| crystal | space group | method | result |
|---|---|---|---|
| Cs3Cr3Te4 | P63/m | r2SCAN+rVV10 | volume of the unit cell 730.0 Å³; number of atoms in the cell 20 |
| hexagonal WMo3S8 | P-6m2 | PBE+D3(BJ) | volume of the conventional unit cell (12 atoms) 207.6 Å³ |
| CsSnI3 | R-3m | r2SCAN | cell volume V (hexagonal axes, Z = 3) 722.1 Å³; volume per atom 48.14 Å³ |
| B2NP | P3m1 | GFN1-xTB (tight binding) | unit cell volume (Z = 3) 120.0 Å³ |
| monoclinic SrPbCu4O6 | C2/m | SevenNet-0 (machine-learned potential) | volume of the unit cell 331.4 Å³; number of formula units Z 2; volume per atom 13.81 Å³ |
| Ta2NbWO6 | R3 | PET-MAD-S 1.6 (machine-learned potential) | unit-cell volume (hexagonal axes, Z = 3) 340.3 Å³ |
| thiospinel ZnCo2S4 | - | r2SCAN | cell volume V 880.9 Å³; number of atoms in the cell 56 |
| Zr3Pt2Ni | P21/m | r2SCAN | cell volume V 220.0 Å³; number of atoms in the cell 12 |
| rhombohedral K3Cr(OH)6 | R-3c | r2SCAN+U | volume of the unit cell (hexagonal axes) 1088 Å³; number of atoms in the cell 96 |
| monoclinic Pb8Se7Te | C2/m | GFN1-xTB (tight binding) | volume of the unit cell 846.2 Å³; number of atoms in the cell 32 |
| C15 CsBi2 | - | r2SCAN+rVV10 | cell volume 909.4 Å³; number of formula units Z 8; volume per atom 37.89 Å³ |
| hexagonal K4Na2PAs | P-6m2 | HISS | volume of the unit cell 251.2 Å³; number of formula units Z 1 |
| monoclinic TiW3O8 | P2/m | rVV10 | unit-cell volume (12 atoms) 135.8 Å³ |
| triclinic H2InIBr4 | P1 | HSE06+D3(BJ) | conventional cell volume 235.6 Å³; number of formula units Z 1 |
| trigonal NiGe4 | P-3m1 | r2SCAN | volume of the unit cell 1472 Å³; number of formula units Z 16; volume per atom 18.40 Å³ |
| BeMg3S2Se2 | R3m | PBEsol | unit-cell volume (hexagonal axes, Z = 3) 527.7 Å³ |